First-principles data

tetragonal MgRh₃Zn₄ (P4/mmm)
functional: DFT (r2SCAN)
unsigned quadrupole coupling constant (QCC) of Zn: 7.23 MHz
highest ν_NQR(Zn): 1.97 MHz

tetragonal ZnIn₂Sn (P4/mmm)
functional: DFT (r2SCAN)
unsigned quadrupole coupling constant (QCC) of In: 126 MHz
highest ν_NQR(In): 21.0 MHz
main component Vzz of the EFG tensor at Sn: 5.13 ×10²¹ V/m²
EFG asymmetry parameter η at the Sn site: 0.00